DFT results

RbTlS3 (P21) was studied in r2SCAN+rVV10, where its unit cell volume equals 299.4 Å³ and its number of formula units Z equals 2.
RuNb5Ta4 (P4/mmm) was studied in DFT (r2SCAN), where its unit-cell volume (Z = 1) equals 175.4 Å³.
Within DFT (PBEsol), Sc2SbSe (P-6m2) is found to have a volume of the unit cell of 89.99 Å³ and a number of formula units Z of 1.
Within r2SCAN+rVV10, CsI2Br (R3m) is found to have a unit cell volume (hexagonal axes, 12 atoms) of 506.3 Å³.
Within DFT (PBE), Zn2SSe (R3m) is found to have a volume of the conventional unit cell (hexagonal axes) of 261.8 Å³ and a number of atoms in the cell of 12.
Au3Pd12Rh (P4/mmm) was studied in DFT (r2SCAN), where its volume of the conventional unit cell (Z = 1) equals 246.1 Å³ and its volume per atom equals 15.38 Å³.
AlB2-type TaB2 (P6/mmm) was studied in DFT-LDA, where its unit cell volume (Z = 1) equals 26.55 Å³ and its volume per atom equals 8.850 Å³.
Pd8Ta (I4/mmm) was studied in DFT (PBEsol), where its conventional cell volume equals 264.7 Å³ and its number of formula units Z equals 2.
Within PET-MAD-S 1.6 (machine-learned potential), MgZn (Pm-3m) is found to have a unit cell volume of 34.39 Å³ and a number of formula units Z of 1.
Within DFT (PBE), Sb4Te2Se (R-3m) is found to have a volume of the unit cell (hexagonal axes) of 670.3 Å³, a number of atoms in the cell of 21 and a volume per atom of 31.92 Å³.
Within DFT (r2SCAN), TaOTe (Cmmm) is found to have a conventional cell volume (Z = 4) of 222.9 Å³.
Within DFT-LDA, K2NiF4-type Ca2SiO4 (I4/mmm) is found to have a unit cell volume (Z = 2) of 143.6 Å³.